Calculated properties

* Ag2GeS3 (space group Imm2): r2SCAN meta-GGA hull distance 28 meV/atom, cohesive energy per atom 3.35 eV/atom, density ρ 4.78 g/cc [measured: Ag2GeS3 (orthorhombic, Cmc21): density 4.828 g/cm³ (calculated from lattice parameters, X-ray)]
* pyrochlore Nb2Sn2O7: r2SCAN meta-GGA hull distance 144 meV/atom, cohesive energy per atom 5.80 eV/atom, density ρ 5.94 g/cc, formation energy per atom including spin-orbit coupling -2.221 eV/atom
* C40H28O2P2 (space group P-1): r2SCAN+rVV10 hull distance 158 meV/atom, cohesive energy per atom 5.42 eV/atom, density ρ 1.39 g/cc
* Na2MgCrF7 (space group Imma): r2SCAN+U hull distance 0.0 meV/atom, density ρ 3.15 g/cc
* Bi2Ba6SbAs (space group P21/c): r2SCAN+rVV10 hull distance 56 meV/atom, cohesive energy per atom 3.63 eV/atom, density ρ 5.12 g/cc, formation energy per atom including spin-orbit coupling -1.196 eV/atom
* ZrFeCsSe3 (space group P21/m): r2SCAN+rVV10 hull distance 15 meV/atom, cohesive energy per atom 4.58 eV/atom, density ρ 5.22 g/cc
* aluminum tungstate (space group Pbcn): r2SCAN meta-GGA hull distance 12 meV/atom, cohesive energy per atom 6.43 eV/atom, density ρ 5.06 g/cc, formation energy per atom including spin-orbit coupling -2.585 eV/atom [measured: density 5080 kg/m³]
* InAgGeO4 (space group I-4): r2SCAN meta-GGA hull distance 124 meV/atom, cohesive energy per atom 4.30 eV/atom, density ρ 5.20 g/cc
* NpSrO3 (space group Imma): r2SCAN+U hull distance 26 meV/atom, density ρ 7.68 g/cc
* Bi2SrBa2 (space group Cmc21): r2SCAN+rVV10 hull distance 34 meV/atom, cohesive energy per atom 3.42 eV/atom, density ρ 5.73 g/cc, formation energy per atom including spin-orbit coupling -1.106 eV/atom
* SrAg2P4O12 (space group P4/nbm): r2SCAN meta-GGA hull distance 0.0 meV/atom, cohesive energy per atom 5.10 eV/atom, density ρ 4.08 g/cc
* SnB5O7F3 (space group Cmc21): r2SCAN meta-GGA hull distance 0.0 meV/atom, cohesive energy per atom 6.12 eV/atom, density ρ 3.24 g/cc, formation energy per atom including spin-orbit coupling -2.573 eV/atom
* C12H4N2S2 (space group P-1): r2SCAN+rVV10 hull distance 380 meV/atom, cohesive energy per atom 5.61 eV/atom, density ρ 1.67 g/cc
* HgBiCsBr6 (space group P312): r2SCAN+rVV10 hull distance 58 meV/atom, cohesive energy per atom 2.42 eV/atom, density ρ 4.66 g/cc, formation energy per atom including spin-orbit coupling -0.937 eV/atom
* PaAg3F8 (space group I4/mmm): r2SCAN meta-GGA hull distance 2 meV/atom, cohesive energy per atom 4.47 eV/atom, density ρ 6.48 g/cc, formation energy per atom including spin-orbit coupling -2.643 eV/atom
* RhFr2O3 (space group Cmcm): r2SCAN+rVV10 hull distance 70 meV/atom, density ρ 5.89 g/cc, formation energy per atom including spin-orbit coupling -1.135 eV/atom
* Ca12P6N (space group R-3): r2SCAN+rVV10 hull distance 88 meV/atom, cohesive energy per atom 3.92 eV/atom, density ρ 2.24 g/cc
* RhFr3H6 (space group Fm-3m): r2SCAN meta-GGA hull distance 0.0 meV/atom, density ρ 6.44 g/cc, formation energy per atom including spin-orbit coupling -0.343 eV/atom
* InHg2TlBr4 (space group P1): r2SCAN+rVV10 hull distance 96 meV/atom, cohesive energy per atom 2.21 eV/atom, density ρ 6.46 g/cc, formation energy per atom including spin-orbit coupling -0.614 eV/atom
* Ru2TiSr6O12 (space group C2/m): r2SCAN meta-GGA hull distance 0.0 meV/atom, cohesive energy per atom 5.65 eV/atom, density ρ 5.61 g/cc
* Co2VNbSi2 (space group Pm): r2SCAN meta-GGA hull distance 56 meV/atom, cohesive energy per atom 5.54 eV/atom, density ρ 6.36 g/cc
* C2H8Mn2N2Se2 (space group Pbca): r2SCAN+rVV10 hull distance 59 meV/atom, cohesive energy per atom 3.91 eV/atom, density ρ 2.86 g/cc
* CoTa2S6 (space group C2/m): r2SCAN+rVV10 hull distance 48 meV/atom, cohesive energy per atom 5.39 eV/atom, density ρ 5.93 g/cc, formation energy per atom including spin-orbit coupling -0.927 eV/atom
* C12H12FN5O3 (space group P-1): r2SCAN+rVV10 hull distance 193 meV/atom, cohesive energy per atom 5.00 eV/atom, density ρ 1.63 g/cc